DFT results

ZrCuSiAs-type LaMnAsO (space group P4/nmm, #129), T = 300 K by r2SCAN → median heat-carrier MFP 41 nm, median v_g of heat-carrying phonons 2.4 km/s, median lifetime of heat-carrying phonons 18 ps
Bi1 P2 S6 Tl1 (space group P2_1, #4) by r2SCAN (remark: signs depend on the cell's orientation) → ionic contribution to the Pockels coefficient r22 17.7 pm/V, ionic contribution to the Pockels coefficient r61 7.52 pm/V, ionic contribution to the Pockels coefficient r12 7.15 pm/V, ionic contribution to the Pockels coefficient r52 -4.51 pm/V, ionic contribution to the Pockels coefficient r41 -2.41 pm/V, ionic contribution to the Pockels coefficient r63 -1.12 pm/V